Computed values

tetragonal Ba₃SnO₅ (I4/mcm) by r2SCAN -> bulk modulus 67 GPa
rhombohedral Mg₃PN (R3̄c) by r2SCAN -> bulk modulus 97 GPa